UO [Fm-3m]; r²SCAN+D3; magnetic moment: 2.13 μB per formula unit
CuWO$_4$ (copper tungstate) [P2$_1$/c, No. 14]; r2SCAN; magnetic moment: 0.00 μB per formula unit
MoTc$_6$N [R$\bar{3}$, No. 148]; r2SCAN; magnetic moment: 0.00 μB per formula unit
CuCoNi$_2$ [F$\bar{4}$3m, No. 216]; LDA (VWN) (remark: another spin order may be lower); magnetic moment: 2.58 μB per formula unit
VF$_4$ (vanadium tetrafluoride) [P2$_1$/c, No. 14]; r²SCAN+rVV10; magnetic moment: 0.00 μB per formula unit
Nb5VO15 [Cc]; r2SCAN; magnetic moment: 0.00 μB per formula unit
Y2Ir2Co [Immm]; PBEsol (remark: other calculations of this phase find no net moment); magnetic moment: 1.11 μB per formula unit
Heusler Co$_2$ZrSn; r2SCAN; magnetic moment: 2.0 μB per formula unit
Ba3Ta5O15 [P4/mbm]; r2SCAN; magnetic moment: 0.00 μB per formula unit
LiGaO$_2$ (lithium gallate) [Pna2$_1$, No. 33]; r2SCAN; magnetic moment: 0.00 μB per formula unit
KCuFe$_2$Se$_4$ [P2, No. 3]; r²SCAN+rVV10; magnetic moment: 0.00 μB per formula unit
NaCuO$_2$ (sodium cuprate(III)) [C2/m, No. 12]; r²SCAN+U; magnetic moment: 0.00 μB per formula unit
Pt$_{10}$CoNi [P2/m, No. 10]; r²SCAN+rVV10 (remark: not the ground state); magnetic moment: 5.34 μB per formula unit
Cu3Au-type MnNi$_3$; PBEsol; magnetic moment: 4.52 μB per formula unit
Rb2MoBr5I [I4mm]; HSE06 (remark: other calculations of this phase find no net moment); magnetic moment: 2.00 μB per formula unit
CePtAl4 [Cmcm]; r2SCAN; magnetic moment: 0.00 μB per formula unit